{"formula": "chalcopyrite CuAlTe₂(110)/cubic InP(110) stack", "xc": "r²SCAN+rVV10", "ideal work of separation (W_sep) [J/m²]": 1.37, "shortest interatomic distance across the interface [Å]": 2.22, "interfacial dipole energy [eV]": 0.0785}
{"formula": "tetragonal TaTe₄(110)/rhombohedral GaBO₃(101̄4) stack", "xc": "r²SCAN+rVV10", "remark": "this method failed a lab check: work of separation", "ideal work of separation (W_sep) [J/m²]": 0.31}